Ba9Ta2(N3)N9 [P-1] by hybrid DFT (HSE06) => calculated electronic band gap 2.21 eV
NaErTe2 [R-3m] by hybrid DFT (HSE06) => calculated electronic band gap 0.00 eV
FeBeSi [Fdd2] by hybrid DFT (HSE06) => calculated electronic band gap 1.53 eV
MgZr3N [Pm-3m] by revTPSS => calculated electronic band gap 0.00 eV
AgScHfSe4 [Imma] by hybrid DFT (HSE06) => calculated electronic band gap 1.15 eV
Mg2Sc3CrS8 [R-3m] by hybrid DFT (HSE06) => calculated electronic band gap 2.60 eV
Sr2La2MgRuO8 [P-1] by hybrid DFT (HSE06) => calculated electronic band gap 1.28 eV
AlTi7N8 [Fm-3m] by DFT (r2SCAN) => calculated electronic band gap 0.00 eV
SiSn [P6_3mc], under biaxial strain of -1% in the (0001) plane by hybrid DFT (HSE06) => calculated electronic band gap 0.97 eV
MgIrB [P-6m2] by DFT (r2SCAN) => calculated electronic band gap 0.00 eV
La2CoRhO6 [R-3] by hybrid DFT (HSE06) (remark: doubtful: the cells may be in different spin or electronic states, so their differences needn't come from the stated change) => calculated electronic band gap 0.27 eV
Ca3BiClBr2 [P4/mmm] by DD-r2SCANH => calculated electronic band gap 3.09 eV
Rb2UCl5 [Pnma] by hybrid DFT (HSE06) => calculated electronic band gap 3.29 eV
L21 Co2TaGa by r2SCAN+rVV10 => calculated electronic band gap 0.00 eV
KCuCrSe3 [P2_1/m] by DFT (r2SCAN) => calculated electronic band gap 0.00 eV
Ca3Sc4O9 [R3] by hybrid DFT (HSE06) => calculated electronic band gap 5.99 eV